First-principles data

Task: estimate the r2SCAN+rVV10 result for the Nb(110)–La2O3(0001) interface (remark: this method failed a lab check: a work of adhesion's change between two substrates).
Answer: interfacial work of separation 1.61 J m⁻², work of adhesion (limited to the metal's work of cohesion) 1.61 J m⁻² and contact angle θ 110 degrees

Task: estimate the r2SCAN+rVV10 result for the AlN(10-10)/Ce2N2Se(01-11) interface.
Answer: interfacial work of separation 1.21 J m⁻², smallest cross-interface atomic separation 1.53 Å and dipole potential step across the interface -0.34 eV

Q: What does r2SCAN+rVV10 give for the LaGaO3(110)/WSe2(0001) interface?
A: The interfacial work of separation is 0.361 J m⁻², the smallest cross-interface atomic separation is 3.09 Å and the dipole potential step across the interface is -0.0534 eV.

Q: What does r2SCAN+rVV10 give for the TaC(100)/TmIn3(100) interface?
A: The interfacial work of separation is 2.34 J m⁻², the smallest cross-interface atomic separation is 2.43 Å and the work function difference (TaC minus TmIn3) is 0.0615 eV.

Task: estimate the r2SCAN+rVV10 result for the KCl(100)/ZrCoBi(100) interface.
Answer: interfacial work of separation 0.664 J m⁻², smallest cross-interface atomic separation 2.63 Å and dipole potential step across the interface -2.43 eV

Task: estimate the r2SCAN+rVV10 result for the Ni3S2(21-31)/TiSi(110) interface.
Answer: interfacial work of separation 1.85 J m⁻², smallest cross-interface atomic separation 2.19 Å and work function difference (Ni3S2 minus TiSi) 1.22 eV

Q: What does r2SCAN+rVV10 give for F-43m SiGe(110) on P63/mmc WS2(0001)?
A: The interfacial work of separation is 0.27 J m⁻², the smallest cross-interface atomic separation is 3.27 Å and the dipole potential step across the interface is -0.01 eV.

Task: estimate the r2SCAN+rVV10 result for VSe2Br2 (2L) (remark: this method failed a lab check: work of separation).
Answer: work of adhesion 0.232 J m⁻²

Q: What does r2SCAN+rVV10 give for the CuAlTe2(110)/Ar(110) interface?
A: The interfacial work of separation is 0.09 J m⁻², the smallest cross-interface atomic separation is 3.51 Å and the dipole potential step across the interface is 0.12 eV.

Task: estimate the r2SCAN+rVV10 result for I4/mmm In(001) on Fd-3m YRh2(100), fit 2.
Answer: interfacial work of separation 2.99 J m⁻², smallest cross-interface atomic separation 2.60 Å and work function difference (In minus YRh2) 0.383 eV

Task: estimate the r2SCAN+rVV10 result for the CrB4(101)/SrZnF4(001) interface (remark: this method failed a lab check: work of separation).
Answer: interfacial work of separation 0.83 J m⁻²

Task: estimate the r2SCAN+rVV10 result for the Cd(0001)–RuB2(110) interface.
Answer: interfacial work of separation 1.74 J m⁻², work of adhesion (limited to the metal's work of cohesion) 0.92 J m⁻², contact angle θ 0 degrees and interfacial separation 2.19 Å

Task: estimate the r2SCAN+rVV10 result for P63/mmc Ti2InN(0001) on P21/c LaTaO4(100), fit 3 (remark: this method failed a lab check: work of separation).
Answer: interfacial work of separation 2.14 J m⁻²

Task: estimate the r2SCAN+rVV10 result for the BaHCl(001)/Sr3SiO(010) interface.
Answer: interfacial work of separation 0.53 J m⁻², smallest cross-interface atomic separation 2.48 Å and dipole potential step across the interface -0.31 eV

Q: What does r2SCAN+rVV10 give for the Ta3N5(110)/InGa3N4(010) [wurtzite (11-20)] interface?
A: The interfacial work of separation is 1.80 J m⁻², the smallest cross-interface atomic separation is 1.95 Å and the dipole potential step across the interface is -0.10 eV.

Task: estimate the r2SCAN+rVV10 result for the NbIr3(110)/SnO2(110) interface (remark: this method failed a lab check: work of separation).
Answer: interfacial work of separation 2.08 J m⁻²

Q: What does r2SCAN+rVV10 give for the Lu2O3(100)/Ag2BaSnSe4(001) interface?
A: The interfacial work of separation is 0.95 J m⁻², the smallest cross-interface atomic separation is 2.26 Å and the dipole potential step across the interface is 0.03 eV.

Task: estimate the r2SCAN+rVV10 result for the SrRuO3(010)/Fe3Al(100) interface.
Answer: interfacial work of separation 4.62 J m⁻², smallest cross-interface atomic separation 1.84 Å and work function difference (SrRuO3 minus Fe3Al) 0.90 eV

Task: estimate the r2SCAN+rVV10 result for the InPO4(011)/GeAsSe(001) interface.
Answer: interfacial work of separation 0.224 J m⁻², smallest cross-interface atomic separation 3.05 Å and dipole potential step across the interface 0.422 eV

Q: What does r2SCAN+rVV10 give for the trigonal Pr2O3(0001)/CuInS2(101) interface?
A: The interfacial work of separation is 0.793 J m⁻², the smallest cross-interface atomic separation is 2.11 Å and the dipole potential step across the interface is -0.875 eV.

Task: estimate the r2SCAN+rVV10 result for the Ca3GeO(110)/TiO2(110) (P42/mnm) interface.
Answer: interfacial work of separation 2.19 J m⁻², smallest cross-interface atomic separation 1.84 Å and dipole potential step across the interface -1.38 eV

Q: What does r2SCAN+rVV10 give for Pnma LaGaO3(100) on Cmce BaSiN2(010)?
A: The interfacial work of separation is 0.659 J m⁻², the smallest cross-interface atomic separation is 2.69 Å and the dipole potential step across the interface is 1.38 eV.

Task: estimate the r2SCAN+rVV10 result for the CaMg2N2(0001)/InN(0001)A interface.
Answer: interfacial work of separation 2.34 J m⁻² and smallest cross-interface atomic separation 2.11 Å

Q: What does r2SCAN+rVV10 give for Fdd2 Y3Ge5(001) on Pm-3m HoMg(110)?
A: The interfacial work of separation is 2.30 J m⁻², the smallest cross-interface atomic separation is 2.61 Å and the work function difference (Y3Ge5 minus HoMg) is 0.62 eV.

Q: What does r2SCAN+rVV10 give for the NbP(101)/NbSe2(0001) interface?
A: The interfacial work of separation is 1.24 J m⁻², the smallest cross-interface atomic separation is 2.33 Å and the work function difference (NbP minus NbSe2) is -1.29 eV.

Task: estimate the r2SCAN+rVV10 result for the Ni(001)–N-ended MoN(11−20) interface.
Answer: interfacial work of separation 2.64 J m⁻², work of adhesion (limited to the metal's work of cohesion) 2.64 J m⁻², contact angle θ 95.4 degrees and interfacial separation 0.875 Å

Task: estimate the r2SCAN+rVV10 result for the SrRuO3(100)/ZrOS(110) interface (remark: this method failed a lab check: work of separation).
Answer: interfacial work of separation 2.02 J m⁻²

Task: estimate the r2SCAN+rVV10 result for the Ru(0001)/AlB2(0001) interface.
Answer: interfacial work of separation 4.58 J m⁻², smallest cross-interface atomic separation 2.40 Å and work function difference (Ru minus AlB2) 0.724 eV

Q: What does r2SCAN+rVV10 give for the Ti2AlN(10-10)/ZrSe3(001) interface (remark: this method failed a lab check: work of separation)?
A: The interfacial work of separation is 1.21 J m⁻².

Task: estimate the r2SCAN+rVV10 result for the AlInAs2(100) [zincblende (110)]/CaS(100) interface.
Answer: interfacial work of separation 0.589 J m⁻², smallest cross-interface atomic separation 2.38 Å and dipole potential step across the interface 1.44 eV

Q: What does r2SCAN+rVV10 give for P-4m2 HgCdTe2(001) [zincblende (100)] on P42/mnm MgF2(100)?
A: The interfacial work of separation is 0.313 J m⁻², the smallest cross-interface atomic separation is 3.00 Å and the dipole potential step across the interface is -0.473 eV.

Task: estimate the r2SCAN+rVV10 result for the Si(100)/PbS(100) interface.
Answer: interfacial work of separation 1.13 J m⁻², smallest cross-interface atomic separation 2.06 Å and dipole potential step across the interface 0.54 eV